crystal	space group	system	theory	remark	vacuum work function [eV]
In4 Ir1 Sr1(100) surface	Pmma, #51	In termination above SrIrIn	r2SCAN meta-GGA	-	3.86
Ge1 In1 Mg2 Sr1(103) surface	I4mm, #107	Mg termination above In	r2SCAN meta-GGA	-	3.63
B1 Pt2(0001) surface	P63/mmc, #194	Pt termination above B	r2SCAN meta-GGA	-	5.33
Ni7B3	P63mc	(0001) surface, ending in 3 B over 3 Ni	r2SCAN meta-GGA	-	5.38
S3 Sc5 Si2(301) surface	C2/m, #12	-	r2SCAN meta-GGA	-	3.68
MnGa12	Im-3	(001) surface, 11.2 Å film	HSE12s	doubtful	4.15
Rh4 Sc3 Zn1(10-11) surface	R-3m, #166	Rh termination above Sc, Rh, Sc, Rh and Sc	r2SCAN meta-GGA	-	3.66
RaNbO3	Pm-3m	(211) surface	r2SCAN meta-GGA	-	2.36
Ca4 Ge3 Ni4(001) surface	Cmcm, #63	CaGe termination above Ca	r2SCAN meta-GGA	-	3.17
Al9 Ba1 Fe2(0001) surface	P6/mmm, #191	BaFe2Al3 termination above 6 Al	r2SCAN meta-GGA	-	3.63
As2 Pd8 Sn1(100) surface	P-1, #2	4.5 Å thick film	HSE06 hybrid DFT	-	4.72
PrPt4B	P6/mmm	(10-11) surface, ending in half a plane of Pr over B	r2SCAN meta-GGA	-	4.23
Pt6 Si1 Sr2(11-20) surface	R-3m, #166	-	r2SCAN meta-GGA	-	3.88
IrO3	P6322	(10-12) surface	r2SCAN meta-GGA	-	6.94
Hf2Zr2C3	C2/m	(20-1) surface, ending in Zr over C	r2SCAN meta-GGA	-	3.62
RhPt8Pd2	C2/m	(001) surface, 5.9 Å film	HSE06 hybrid DFT	-	5.15